Task: estimate the r²SCAN result for Pd3SbO8 (R-3m).
Answer: CIELAB lightness L* 61, CIELAB red-green coordinate a* -1, b* coordinate in CIELAB colour space -2 and C* 2

Task: estimate the r²SCAN result for RuRh4Pt4 (I4/mmm).
Answer: CIELAB lightness L* 91, CIELAB red-green coordinate a* -1, b* coordinate in CIELAB colour space 3 and C* 3

Q: What does r²SCAN give for TaNb4Sn (C2/m)?
A: The CIELAB lightness L* is 79, the CIELAB red-green coordinate a* is 0.00, the b* coordinate in CIELAB colour space is 4 and the C* is 4.

Task: estimate the r²SCAN result for Y3Mg4Pd4 (Immm).
Answer: CIELAB lightness L* 84, CIELAB red-green coordinate a* 1, b* coordinate in CIELAB colour space 10 and C* 10

Task: estimate the r²SCAN result for MgIn11 (P4/mmm).
Answer: CIELAB lightness L* 96, CIELAB red-green coordinate a* 0.00, b* coordinate in CIELAB colour space 0.00 and C* 0.00

Q: What does r2SCAN+rVV10 give for inverse perovskite Ba3PbO?
A: The CIELAB lightness L* is 70, the CIELAB red-green coordinate a* is -3, the b* coordinate in CIELAB colour space is 8 and the C* is 8.

Task: estimate the r²SCAN result for SrPtZnGa (R3m).
Answer: CIELAB lightness L* 84, CIELAB red-green coordinate a* -3, b* coordinate in CIELAB colour space 18 and C* 19

Task: estimate the r²SCAN result for ThCr2Si2-type ScCo2Si2.
Answer: CIELAB lightness L* 71, CIELAB red-green coordinate a* 8, b* coordinate in CIELAB colour space 2 and C* 8

Task: estimate the r²SCAN result for Ti4Ru5Zn (P4/mmm).
Answer: CIELAB lightness L* 81, CIELAB red-green coordinate a* -1, b* coordinate in CIELAB colour space -1 and C* 2

Task: estimate the r²SCAN result for Co2MnAl (Fm-3m).
Answer: CIELAB lightness L* 74, CIELAB red-green coordinate a* 0.00, b* coordinate in CIELAB colour space -8 and C* 8

Task: estimate the r²SCAN result for Ru2P (diruthenium phosphide) (Pnma).
Answer: CIELAB lightness L* 81, CIELAB red-green coordinate a* 0.00, b* coordinate in CIELAB colour space 3 and C* 3

Task: estimate the r²SCAN result for Sc2RuSnC (P4/mmm).
Answer: CIELAB lightness L* 72, CIELAB red-green coordinate a* 2, b* coordinate in CIELAB colour space -2 and C* 3